DFT results

Within Stillinger-Weber (force field), Cd₃SSe₂ (space group Cmc2₁) is found to have a unit-cell volume (24 atoms) of 640.9 Å³ and a volume per atom of 26.70 Å³. Li₄Si₂PN₃ (space group Amm2) was studied in PET-OMat-S (machine-learned potential), where its conventional cell volume (Z = 2) equals 340.5 Å³. Au₃Sr (space group R3̄m) was studied in r²SCAN, where its unit cell volume (hexagonal axes, 12 atoms) equals 289.7 Å³. SbGa₂AlN₄ (space group P4̄m2) was studied in PET-OMat-S (machine-learned potential), where its unit cell volume (8 atoms) equals 103.7 Å³ and its volume per atom equals 12.97 Å³. ZrHfO₄ (space group Cmmm) was studied in r²SCAN, where its unit cell volume equals 152.5 Å³ and its number of atoms in the cell equals 12. Sn₈CuAu (space group C222) was studied in GGA-PBE, where its unit cell volume (Z = 2) equals 509.4 Å³ and its volume per atom equals 25.47 Å³. Pt₈GeB₃ (space group P3̄m1) was studied in r²SCAN, where its unit cell volume equals 169.0 Å³ and its number of atoms in the cell equals 12. InBiO₂Te (space group I4mm) was studied in SevenNet-0 (machine-learned potential), where its volume of the unit cell equals 195.8 Å³, its number of atoms in the cell equals 10 and its volume per atom equals 19.58 Å³. Within r2SCAN+U+rVV10, MnCa₃Br₂Cl₆ (space group C2/m) is found to have a unit cell volume (24 atoms) of 655.0 Å³ and a volume per atom of 27.29 Å³. Within SevenNet-0 (machine-learned potential), Al₂Bi₂BaO₇ (space group R32) is found to have a conventional cell volume (hexagonal axes, 36 atoms) of 663.3 Å³ and a volume per atom of 18.43 Å³. Al₈Ni₄Pt₂IrCu (space group C2/m) was studied in PET-OMat-S (machine-learned potential), where its volume of the unit cell (Z = 2) equals 421.1 Å³ and its volume per atom equals 13.16 Å³. Within GFN1-xTB (tight binding), Pt₂W₂S₃Se₅ (space group Pm) (remark: doubtful: it relaxed to a cell whose proportions differ from the given one's by over 8%) is found to have a unit-cell volume (12 atoms) of 214.6 Å³ and a volume per atom of 17.88 Å³. Within r²SCAN, CrB-type AlHf is found to have a unit cell volume (Z = 4) of 150.2 Å³. Within GGA-PBEsol, CdMg₄S₄Te (space group I4/m) is found to have a unit-cell volume (20 atoms) of 391.7 Å³ and a volume per atom of 19.58 Å³. NbAl7 (space group Fm-3m) was studied in r²SCAN, where its unit-cell volume equals 512.4 Å³, its number of atoms in the cell equals 32 and its volume per atom equals 16.01 Å³. Within r²SCAN, LuNa₃At₆ (space group C2/m) is found to have a unit cell volume (Z = 2) of 835.2 Å³. Within r2SCAN+U, Cu2ZnNiO5 (space group Pna21) is found to have a conventional cell volume (36 atoms) of 360.4 Å³. Within PET-MAD-S 1.6 (machine-learned potential), Zn₈S₅Te₃ (space group P3m1) is found to have a unit cell volume of 364.6 Å³, a number of formula units Z of 1 and a volume per atom of 22.79 Å³. Within r2SCAN+rVV10, NbIBr3Cl (space group P-1) is found to have a unit-cell volume of 382.7 Å³, a number of atoms in the cell of 12 and a volume per atom of 31.89 Å³. LiBS₂ (space group I4̄2d) was studied in HSE, where its unit-cell volume (Z = 4) equals 233.9 Å³. Zr₂As₃Se (space group P4mm) was studied in r²SCAN, where its unit cell volume (Z = 1) equals 117.1 Å³. Al₇InN₅As₃ (space group Pm) was studied in MACE-MPA-0 (machine-learned potential), where its unit cell volume equals 243.4 Å³ and its number of formula units Z equals 1. Zn₄CdS₅ (space group P3m1) was studied in r²SCAN, where its cell volume V equals 413.4 Å³ and its number of formula units Z equals 2. BiScPb₂O₆ (space group Fm3̄m) was studied in TPSS, where its cell volume V (Z = 4) equals 576.0 Å³ and its volume per atom equals 14.40 Å³.